First-principles data

Crystal & Symmetry & Method & Remark & Result \\
\hline
HfTiMn & Amm2 & DFT-r2SCAN & - & E_above_hull 38 meV atom⁻¹; cohesive energy Ec 4.82 eV per atom; DOS(EF) 0.99 per eV per atom; Sommerfeld parameter γ from the bare DOS at EF 6.99 mJ/(mol K²); ρ_calc 8.92 g/cm3; formation energy with SOC -0.070 eV per atom \\
HfZrSbAs & P6̄m2, #187 & DFT-r2SCAN & - & E_above_hull 0.0 meV atom⁻¹; cohesive energy Ec 5.40 eV per atom; DOS(EF) 0.26 per eV per atom; Sommerfeld parameter γ from the bare DOS at EF 2.48 mJ/(mol K²); ρ_calc 8.79 g/cm3; formation energy with SOC -1.033 eV per atom \\
MgFeNi₂C & P4/mmm, #123 & PBEsol+DMFT & - & electronic specific heat coefficient 8.765 mJ/(mol K²) \\
In₂O₃-Ga₂O₃-SnO₂ glass (31.6 mol% Ga₂O₃ and 29.1 mol% SnO₂, balance In₂O₃) & - & r²SCAN+rVV10 & a learned potential made the glass & S_vib(300 K) 2.51 k_B per atom; ZPE 65.7 meV atom⁻¹ \\
Ti₂Fe₄GaAl & P4/mmm, #123 & DFT-r2SCAN & - & E_above_hull 88 meV atom⁻¹; cohesive energy Ec 4.53 eV per atom; DOS(EF) 0.61 per eV per atom; Sommerfeld parameter γ from the bare DOS at EF 11.60 mJ/(mol K²); ρ_calc 6.98 g/cm3 \\
Pu₂HBr₃ & C2/m, #12 & r²SCAN+rVV10 & - & E_above_hull 34 meV atom⁻¹; cohesive energy Ec 3.85 eV per atom; DOS(EF) 0.63 per eV per atom; Sommerfeld parameter γ from the bare DOS at EF 8.88 mJ/(mol K²); ρ_calc 7.67 g/cm3; formation energy with SOC -1.421 eV per atom \\
NbNiGe & Pnma, #62 & DFT-r2SCAN & - & molar heat capacity at constant volume at 50 K 15.0 J/(mol K); molar heat capacity at constant volume at 100 K 41.4 J/(mol K); molar heat capacity at constant volume at 200 K 63.0 J/(mol K); molar heat capacity at constant volume at 298 K 69.0 J/(mol K); molar heat capacity at constant volume at 600 K 73.2 J/(mol K); molar heat capacity at constant volume at 1000 K 74.4 J/(mol K) \\
SrScZrPt2 & I-4m2 & DFT-r2SCAN & - & E_above_hull 47 meV atom⁻¹; cohesive energy Ec 5.55 eV per atom; DOS(EF) 0.91 per eV per atom; Sommerfeld parameter γ from the bare DOS at EF 10.75 mJ/(mol K²); ρ_calc 8.66 g/cm3; formation energy with SOC -0.971 eV per atom \\
CrZrSbO₆ & P4₂nm, #102 & r²SCAN+U & - & vibrational entropy at 50 K 5.4 J/(mol K); vibrational entropy at 100 K 28.8 J/(mol K); vibrational entropy at 200 K 90.0 J/(mol K); vibrational entropy at 298 K 147.6 J/(mol K); vibrational entropy at 600 K 279.0 J/(mol K); vibrational entropy at 1000 K 387.9 J/(mol K) \\
KYTe₂ & R3̄m, #166 & r²SCAN+rVV10 & - & molar heat capacity at constant volume at 50 K 48.8 J/(mol K); molar heat capacity at constant volume at 100 K 80.8 J/(mol K); molar heat capacity at constant volume at 200 K 94.4 J/(mol K); molar heat capacity at constant volume at 298 K 97.2 J/(mol K); molar heat capacity at constant volume at 600 K 99.2 J/(mol K); molar heat capacity at constant volume at 1000 K 99.6 J/(mol K) \\
Ta2RuAu & P4/nmm & PET-MAD, harmonic, on a structure that the potential relaxed and DFT didn't & - & upper-to-lower edge frequency ratio of the lowest phonon band gap (machine-learning potential, 1 if no gap) 1; zero-point energy from a machine-learned potential 22.8 meV atom⁻¹; vibrational entropy at 298 K by a learned potential 165.2 J/(mol K) \\
YRh₂ & P6₃/mmc, #194 & DFT-r2SCAN & - & E_above_hull 35 meV atom⁻¹; cohesive energy Ec 5.74 eV per atom; DOS(EF) 0.60 per eV per atom; Sommerfeld parameter γ from the bare DOS at EF 4.23 mJ/(mol K²); ρ_calc 9.27 g/cm3 \\